First-principles data

At the HSE06+D3 level, CdN3 (P21/c) (at 4 GPa) shows a maximum distance from Cd to its first-shell neighbors of 3.099 angstrom and a relative change in volume ΔV/V_0 of -10.66 %.